EuVN2 in No. 166 by GGA-PBE → magnetic moment 5.94 μB per formula unit
Pr17Dy6InO36 in No. 1 by r2SCAN meta-GGA (remark: 4f moments left out) → magnetic moment 0.00 μB per formula unit
TiVO4 in Pnc2 by HSE06 hybrid DFT → magnetic moment 1.00 μB per formula unit
Rb2PdCr2Se4 in Fmmm by r²SCAN+rVV10 → magnetic moment 0.00 μB per formula unit
HoMn6Sn4Ge2 in No. 191 by r2SCAN meta-GGA (remark: 4f moments left out) → magnetic moment 0.00 μB per formula unit
CdZn3Se4 in No. 215 by r2SCAN meta-GGA → magnetic moment 0.00 μB per formula unit
FeGa in No. 221 by WC+SOC → magnetic moment 0.73 μB per formula unit
YHSe in No. 187 by r²SCAN+D4 → magnetic moment 0.00 μB per formula unit